Calculated properties

Formula  Space group  Functional  Remark  Result
Cd6Sb3As  #166  DFT (PBEsol)  -  cell volume V (hexagonal axes) 864.8 Å³; number of atoms in the cell 30
Sc2Co3Ga10  #127  DFT (PBE)  -  cell volume (30 atoms) 462.3 Å³
SnCl3  #148  SCAN+rVV10  -  conventional cell volume (hexagonal axes) 790.2 Å³; number of formula units Z 6; volume per atom 32.93 Å³
Fe2Co3PtNi2  #160  PET-OMat-S (machine-learned potential)  -  unit-cell volume (hexagonal axes) 280.1 Å³; number of atoms in the cell 24; volume per atom 11.67 Å³
SiC2O6  #21  MACE-MPA-0 (machine-learned potential)  -  unit-cell volume (18 atoms) 183.0 Å³
NaAgZrSe3  #11  r2SCAN meta-GGA  -  volume of the conventional unit cell (Z = 2) 285.2 Å³; volume per atom 23.77 Å³
SrAu2O2  I41/amd  DFT (PBE)  -  unit-cell volume 364.6 Å³; number of atoms in the cell 20; volume per atom 18.23 Å³
Ni5AsTe2  #139  DFT-LDA  -  conventional cell volume (16 atoms) 243.5 Å³; volume per atom 15.22 Å³
YScCd  #107  HSEsol  -  unit cell volume (6 atoms) 151.3 Å³
ScGaSi2O7  #5  DFT (PBEsol)  -  volume of the unit cell (Z = 2) 239.4 Å³
ThPI  #166  r2SCAN meta-GGA  -  cell volume (hexagonal axes, Z = 6) 645.5 Å³
La2Pd2O5  #84  r2SCAN meta-GGA  -  volume of the conventional unit cell (Z = 2) 253.3 Å³
VAu4  Fmmm  SevenNet-0 (machine-learned potential)  -  unit cell volume (20 atoms) 349.0 Å³
Ta5Ge4  #87  r2SCAN meta-GGA  -  volume of the unit cell 336.6 Å³; number of formula units Z 2
Ti3InC2 MAX phase  -  r2SCAN meta-GGA  -  unit cell volume 160.7 Å³; number of atoms in the cell 12
Hf4Ru3Ir  #139  r2SCAN meta-GGA  -  unit-cell volume (Z = 2) 271.5 Å³
SiGe  #45  PET-OMAD-S (machine-learned potential)  -  unit cell volume 308.1 Å³; number of atoms in the cell 16
Mg15ZnS16  I-43m  r2SCAN meta-GGA  -  volume of the conventional unit cell 1439 Å³; number of atoms in the cell 64
Mo2CrS2Se4  #156  rVV10  not the ground state; doubtful  unit-cell volume 182.3 Å³; number of atoms in the cell 9; volume per atom 20.26 Å³
GaSn3Bi  #11  r2SCAN+rVV10  -  volume of the conventional unit cell 270.6 Å³; number of atoms in the cell 10
ScTi5Co6  #71  PET-OMat-S (machine-learned potential)  -  unit cell volume 325.8 Å³; number of atoms in the cell 24
NaBeAlF6  #216  r2SCAN meta-GGA  -  unit cell volume 358.9 Å³; number of formula units Z 4; volume per atom 9.970 Å³
spinel MgSc2Se4  #227  r2SCAN+rVV10  -  unit cell volume (Z = 8) 1379 Å³
Ruddlesden-Popper Sr2IrO4  -  r2SCAN meta-GGA  -  unit-cell volume 776.7 Å³; number of atoms in the cell 56; volume per atom 13.87 Å³
RuMnCoSi  #216  r2SCAN meta-GGA  -  cell volume V 190.8 Å³; number of atoms in the cell 16
NbNi8Ga  #83  DFT-LDA  -  conventional cell volume 109.1 Å³; number of formula units Z 1; volume per atom 10.91 Å³
RbMnS2  #119  SCAN+rVV10  not the ground state  cell volume (Z = 2) 192.3 Å³
CdGeN2  #160  DFT (PBE)  -  volume of the conventional unit cell (hexagonal axes) 167.9 Å³; number of formula units Z 3; volume per atom 13.99 Å³
Na2Pb6Te7  Fm-3m  r2SCAN+rVV10  -  volume of the conventional unit cell 2074 Å³; number of atoms in the cell 60
rutile TiO2  P42/mnm  DFT-LDA  -  conventional cell volume 60.34 Å³; number of formula units Z 2
ZnSO4  #82  r2SCAN+rVV10  -  conventional cell volume 169.8 Å³; number of atoms in the cell 12; volume per atom 14.15 Å³
NaBiO2  C2/c  HSE06 hybrid DFT  -  conventional cell volume 253.4 Å³; number of formula units Z 4; volume per atom 15.84 Å³